Simulation summary

Calculations on K₂SnAs₂ in Ibam with r2SCAN yield a total spin moment of 0.00 μB per formula unit.

With HSE06, we obtain for Li₂MnV₃O₈ in R3m (remark: another spin order may be lower) a magnetic moment of 8.00 μB/formula unit.

Calculations on CeSi₂ in I4₁/amd with r2SCAN (remark: the magnetic order is undecided) yield a net moment per formula unit of 0.91 μB.

Calculations on Mn2Fe3Ga3 in Pmmm with r2SCAN yield a magnetic moment per formula unit of 0.00 μB.

Calculations on Mo₆ZnGa₃N₂ in R32 with r2SCAN yield a net moment per formula unit of 0.00 μB.

Calculations on Sc₂MnRu₂Sn in P3̄m1 with r2SCAN (remark: another spin order may be lower) yield a magnetic moment of 2.97 μB/formula unit.

With HSE06+D3, we obtain for SiSF₈ in Cmm2 a net moment per formula unit of 0.00 μB.

Calculations on NaHTe in R3m with r2SCAN yield a total spin moment per formula unit of 0.00 μB.

Calculations on MnCuZn in I4mm with r2SCAN yield a magnetic moment per formula unit of 0.00 μB.

With r2SCAN+rVV10, we obtain for KNaPaI₆ in P3̄1c a net magnetic moment of 1.00 μB per formula unit.

Calculations on ZrRh₄Sn₃ in I4/mmm with r2SCAN yield a total spin moment of 0.91 μB/formula unit.

With r2SCAN, we obtain for BaHf₅Sn₃ in P4/mmm (remark: the magnetic order is undecided) a net moment per formula unit of 0.60 μB.